Simulation summary

wurtsalt ZnZrN2 (P3m1); DFT (r2SCAN); highest piezoelectric coupling k² for thickness-longitudinal vibration: 3.7 %; largest d$_{33}$ over all crystal orientations: 12.0 pC/N; piezoelectric coefficient e$_{33}$ along the direction of its maximum: 2.29 C/m²; maximum e$_{31}$,f: 2.73 C/m²; maximum longitudinal piezoelectric voltage coefficient: 30.1 mV m/N; largest ratio of the squared effective piezoelectric coefficient e$_{31}$,f to the absolute permittivity: 17.7 GPa